Computed values

We ran r2SCAN+rVV10 on rhombohedral I6InK2La (R3) and found that its E_hull is 74 meV atom⁻¹, its cohesive energy of the solid is 3.18 eV atom⁻¹, its D_calc is 3.84 g/cm^3 and its energy of formation including the spin-orbit interaction is -1.418 eV atom⁻¹. We ran DFT-r2SCAN on cubic AlMnOs2 (Fm-3m) and found that its L* (CIELAB colour) is 80, its color coordinate a* is -1, its CIE 1976 b* coordinate is 0.00 and its CIELAB chroma is 1.